First-principles data

Hf4S2Se3Te3 (P3m1, #156)
functional: PBE+D3(BJ)
volume of the unit cell: 302.9 Å³
number of formula units Z: 1
volume per atom: 25.24 Å³

WSnS4 (P2/m, #10)
functional: DFT-LDA
volume of the unit cell (Z = 1): 118.5 Å³

Pt6Pd2Ru (Immm, #71)
functional: DFT (PBEsol)
remark: doubtful: the cells may be in different spin or electronic states, so their differences needn't come from the stated change
volume of the unit cell (18 atoms): 265.0 Å³

Be2Si2P3As (C2)
functional: SCAN+rVV10
volume of the unit cell (16 atoms): 272.5 Å³